Crystal & Space group & Method & Result \\
\hline
AlRhF6 & R-3, #148 & DFT-r2SCAN & cell volume (hexagonal axes) 266.7 Å³; number of formula units Z 3; volume per atom 11.11 Å³ \\
InGa2Al3N6 & Amm2, #38 & PET-OMat-S (machine-learned potential) & cell volume V (24 atoms) 274.4 Å³; volume per atom 11.43 Å³ \\